DFT results

At the DFT-r2SCAN level, a nitrogen interstitial defect in rhombohedral Sc₂MgO (R-3m) (remark: with one O atom pushed out of its site) shows a relaxation volume of one N interstitial of 8.6 Å3.